Cs2 F9 K1 Mn2 (P6_3/mmc)
functional: PBE+U
unit cell volume (Z = 2): 525.0 Å³